Computed values

* TbAsO4(100) [I41/amd] grown on As2Te3(001) [C2/m]: r²SCAN+rVV10 work of interfacial separation 0.28 J/m^2, shortest interfacial contact distance 2.95 Å, interface dipole barrier 0.19 eV
* Pb2ZrTiO6(110) [I4mm] [perovskite (100)] grown on TiPtGe(100) [F-43m]: r²SCAN+rVV10 work of interfacial separation 2.07 J/m^2, shortest interfacial contact distance 1.90 Å, interface dipole barrier -1.53 eV